Within r²SCAN+rVV10, the 1L-WSSe (Se side down)/As(0001) interface is found to have an unrelaxed W_sep of 0.258 J/m², an interfacial spacing of 3.64 Å, a WF of the contact of 4.34 eV and a vacuum-level shift ΔE_vac upon sheet adsorption of 0.638 eV. Within r²SCAN, CInSc2 MAX phase is found to have a n(Sc 3d) per atom summed over filled states of 1.7, a n(In 5s) per atom summed over filled states of 1.3, a normalized first moment of the occupied In 5s projected density of states about E_F of -4.85 eV, a n(In 5p) per atom summed over filled states of 2.3, a normalized first moment of the occupied In 5p projected density of states about E_F of -1.86 eV and a n(C 2p) per atom summed over filled states of 3.5. β-cadmium oxalate was studied in r²SCAN, where its energy above the convex hull equals 86 meV/atom, its cohesive energy equals 5.23 eV atom⁻¹ and its density equals 4.03 g/cm³. amorphous zinc zirconium gallium oxide (Zn0.65Zr0.28Ga0.07O1.315) was studied in r²SCAN+rVV10 (remark: a learned potential made the glass), where its Cahill-Watson-Pohl minimum thermal conductivity at T = 300 K equals 1.0 W m-1 K-1, its glass-limit thermal conductivity from Cahill's formula for T ≫ Θ_D equals 1.2 W m-1 K-1, its P-wave velocity V_P equals 5.53 km s⁻¹ and its transverse speed of sound equals 2.70 km s⁻¹. Sb on Si's site in amorphous Si2N2O was studied in HSE (remark: this method missed its lab check in oxides; a learned potential made the glass), where its spread (1σ) across sites of the vertical defect level above E_v for charge +1 to 0 equals 0.59 eV, its spread (1σ) across sites of the vertical defect level above E_v for charge 0 to +1 equals 0.20 eV, its spread (1σ) across sites of the vertical defect level above E_v for charge 0 to -1 equals 0.49 eV and its spread (1σ) across sites of the vertical defect level above E_v for charge -1 to 0 equals 0.46 eV. CsF6ScSn (P3, trigonal) was studied in r²SCAN, where its calculated band gap E_g equals 5.1 eV. Within r²SCAN, La2Ni2Rh (Immm, orthorhombic) is found to have an unscreened Drude plasma energy of 3.41 eV, a smallest principal Drude plasma energy ħω_p of 2.78 eV, a ħω of the lowest plasmon of 10.34 eV, a fraction of incident sunlight absorbed by an opaque specimen of 43 %, a visible light transmission (VLT) through a 10 nm film of 18 % and a hyperbolic bandwidth of 0.00 eV. BPdTi (P-3m1, trigonal) was studied in HSE, where its N(E) within ~0.2 eV of E_F equals 0.290 states/eV per atom. Within r²SCAN+U+rVV10, CdCu5H4O24Si8 (P-1, triclinic) is found to have a heat of formation of -2.2 eV atom⁻¹. CdF6SrZn (P312, trigonal) (+1% biaxial strain in the (0001) plane) was studied in DFT-LDA, where its elastic strain energy equals 0.682 meV/atom and its average in-plane stress (σ_xx + σ_yy)/2 (tensile > 0) equals 0.794 GPa. Within r²SCAN+rVV10 with HSE06 band edges, substitutional F in tellurium (R-3, rhombohedral) (in the growth that favours it most) is found to have a formation energy with the Fermi level at midgap of 0.78 eV. Within SevenNet-l3i5 (machine-learned potential), CNZr2 (P4mm, tetragonal) is found to have a heat of formation of -1.3 eV atom⁻¹. Within r²SCAN, Ge2PdY (R-3m, rhombohedral) is found to have a mean Y Bader volume of 16.0 Å^3, a mean Pd Bader volume of 19.7 Å^3 and a mean Ge Bader volume of 20.6 Å^3. Within r²SCAN, Ca2CuGa3Zn4 (P-4m2, tetragonal) is found to have an average Bader charge of Ca of 1.40 e, an average Bader charge of Cu of -0.35 e, an average Bader charge of Zn of -0.27 e and an average Bader charge of Ga of -0.46 e. Na3U2PuN6 (C2/m) was studied in r²SCAN shifted to the HSE06 gap, where its calculated absorption edge offset above E_g equals 0.00 eV, its direct-transition absorption onset at α = 10 × 10⁴ cm⁻¹ equals 2.08 eV, its direct contribution to the absorption coefficient at 589 nm equals 14 per μm and its theoretical maximum power conversion efficiency of a 0.5 μm thick solar cell from direct absorption equals 21.3 %. Within r²SCAN, BaCu7Zn5 (Imm2, orthorhombic) is found to have a partial DOS of Ba 5d states at E_F per eV and Ba atom of 1.14, a partial DOS of Cu 3d states at E_F per eV and Cu atom of 0.11 and a partial DOS of Zn 3d states at E_F per eV and Zn atom of 0.010. Ca6NSeSn2 (Fm-3m, cubic) was studied in r²SCAN+rVV10, where its first-neighbor distance r(Ca–N) equals 2.37 Å, its first-neighbor distance r(Ca–Se) equals 2.76 Å and its first-neighbor distance r(Ca–Sn) equals 3.63 Å. Fe4V (I4/m, tetragonal) was studied in r²SCAN, where its real part of the dielectric function at 633 nm equals 7.1 and its ε_2 at 633 nm equals 23. Ag4RhY5 (P4/mmm, tetragonal) was studied in r²SCAN, where its unscreened Drude plasma energy equals 4.58 eV, its smallest principal Drude plasma energy ħω_p equals 3.95 eV, its ħω of the lowest plasmon equals 11.59 eV, its plasmonic FOM (−Re ε/Im ε) at 633 nm equals 0.52, its fraction of incident sunlight absorbed by an opaque specimen equals 38 % and its visible light transmission (VLT) through a 10 nm film equals 52 %. Within HSE, Mn3Cr5O16 (Cm) is found to have a calculated band gap E_g of 1.0 eV. FeS6V3 (P6322, hexagonal) was studied in HSE, where its calculated band gap E_g equals 0.6 eV. Mg3NbAu4 (P4/mmm) was studied in GGA-PBEsol, where its a-axis lattice constant equals 3.090 Å, its c lattice constant equals 14.36 Å, its density equals 11.55 g/cm³ and its avg. NN distance r_NN equals 2.821 Å. Au substituting for Mg in BaMgF4 (Cmcm) (1 in 4) was studied in PBEsol+D3(BJ), where its total spin magnetic moment of the cell equals 1 μB and its largest single-site spin moment (m_max) equals 0.612 μB. Within r²SCAN+rVV10, Cd2InBi5 (Cm) is found to have a normalized first moment of the occupied Bi 6s projected density of states about E_F of -10.95 eV, a n(Bi 6p) per atom summed over filled states of 3.3 and a normalized first moment of the occupied Bi 6p projected density of states about E_F of -2.78 eV. Within r²SCAN, zircon-type samarium(III) arsenate (at 600 K) is found to have a lattice thermal conductivity along the a axis within a single 100 nm grain of 3.8 W m-1 K-1, a κ_L along b in a single 100 nm grain of 3.8 W m-1 K-1 and a lattice thermal conductivity along the c axis within a single 100 nm grain of 4.9 W m-1 K-1. Cd2S3SeSn2 (R3m, rhombohedral) was studied in optB88-vdW, where its Voigt–Reuss–Hill shear modulus equals 25.92 GPa, its polycrystalline Young's modulus (Hill) equals 67.60 GPa, its elastic constant C11 equals 92.00 GPa, its elastic constant C12 equals 42.05 GPa and its elastic constant C13 equals 41.53 GPa. hauerite (manganese disulfide) was studied in PBE+D3, where its net spin moment equals 0.3 Bohr magnetons per atom. BiIn8Pb2 (C2/m, monoclinic) was studied in r²SCAN, where its density equals 8.29 g/cm³, its cohesive energy equals 2.44 eV atom⁻¹ and its density of states at the Fermi energy equals 0.47 per eV per atom. Within r²SCAN+rVV10 and r²SCAN, As2BaSr (P-62m, hexagonal) is found to have a largest thickness-shear coupling k² of 1.9 %, a largest effective transverse piezoelectric coefficient of a clamped film of 0.26 C m⁻² and a max. energy harvesting FoM of 0.74 GPa. Within r²SCAN, tin triphosphide (R-3m, rhombohedral) is found to have a N(E_F) of 0.21 per eV per atom. Within r²SCAN, interstitial C complexed with N in an interstitial position in 4H-silicon carbide (P63mc, hexagonal) is found to have a trap level E_t − E_v (+/-) of 2.25 eV. C4KO12Tl3 (R32, rhombohedral) was studied in r²SCAN, where its V/N equals 14 Å^3/atom.